Q: What does r²SCAN give for Zr6N7 [R-3]?
A: The total magnetic moment per atom is 0.00 μ_B/atom.